{"compound": "HfO2", "space_group": "P42/nmc", "system": "+1.8% shear strain between [001] and [110]", "method": "DFT (r2SCAN)", "wavenumber of the lowest-lying optical phonon at the Brillouin zone centre (negative if imaginary) [cm-1]": 62.85}
{"compound": "Al2TlRbBr8", "space_group": "R-3, rhombohedral", "method": "r²SCAN+rVV10", "average Bader volume per Rb atom [Å^3]": 30.8, "average Bader volume per Tl atom [Å^3]": 33.8, "average Bader volume per Al atom [Å^3]": 5.3, "average Bader volume per Br atom [Å^3]": 41.5}
{"compound": "Sm3FeO6", "space_group": "Cmc21", "method": "r²SCAN+U", "C44 [GPa]": 52.6, "C55 [GPa]": 46.5, "C66 [GPa]": 48.2}
{"compound": "SnPtTe", "space_group": "P2_13, cubic", "method": "DFT (r2SCAN)", "Vzz(Sn) [×10²¹ V/m²]": 19.3, "EFG asymmetry parameter η at the Sn site": 0.00, "Vzz(Te) [×10²¹ V/m²]": -11.5, "EFG asymmetry parameter η at the Te site": 0.00}
{"compound": "SnTi3O", "space_group": "Pm-3m, cubic", "method": "r²SCAN+rVV10", "ΔHf [eV atom⁻¹]": -1.32}
{"compound": "Al2HgMg4Te4Se4", "space_group": "I-4m2, tetragonal", "method": "hybrid DFT (HSE06)", "theoretical direct band gap [eV]": 2.01, "bandgap calculated with spin–orbit coupling (SOC) [eV]": 1.85}
{"compound": "SrIr2Al3", "space_group": "Cmcm", "method": "DFT (r2SCAN)", "V/N [A^3/atom]": 19.0}
{"compound": "HgZn2Se3", "space_group": "Cc", "method": "strained cells' stresses (r²SCAN+rVV10)", "P-wave modulus (AMSET input) [GPa]": 93}